Simulation summary

compound	space group	functional	result
Sc6Co5Cu	Immm	DFT (r2SCAN)	nearest-neighbour bond length d(Sc–Co) 2.70 angstrom; nearest-neighbour bond length d(Sc–Cu) 2.78 angstrom
Cu₂PtPd	P4/mmm	DFT (r2SCAN)	nearest-neighbour bond length d(Pd–Cu) 2.62 angstrom; nearest-neighbour bond length d(Pt–Cu) 2.62 angstrom
Sr₂N₂I	C2/c	DFT (r2SCAN)	shortest N–N bond length 1.32 angstrom; nearest-neighbour bond length d(Sr–N) 2.40 angstrom; nearest-neighbour bond length d(Sr–I) 3.41 angstrom
Ga₂Ni₂Sr	I4/mmm	DFT (r2SCAN)	nearest-neighbour bond length d(Ni–Ga) 2.36 angstrom; nearest-neighbour bond length d(Sr–Ga) 3.30 angstrom
Fr₂TeO₂F₄	C2/m	DFT (r2SCAN)	nearest-neighbour bond length d(Te–O) 1.80 angstrom; nearest-neighbour bond length d(Te–F) 1.96 angstrom; nearest-neighbour bond length d(Fr–O) 3.23 angstrom
SnRuZr	P6̄2m	DFT (r2SCAN)	nearest-neighbour bond length d(Ru–Sn) 2.72 angstrom; nearest-neighbour bond length d(Zr–Ru) 2.89 angstrom
Na2Sc2VO6	C2/m	r2SCAN+U	nearest-neighbour bond length d(V–O) 1.87 angstrom; nearest-neighbour bond length d(Sc–O) 2.07 angstrom; nearest-neighbour bond length d(Na–O) 2.36 angstrom
Mg8CuAu2	Immm	DFT (r2SCAN)	nearest-neighbour bond length d(Mg–Au) 2.79 angstrom; nearest-neighbour bond length d(Mg–Cu) 2.85 angstrom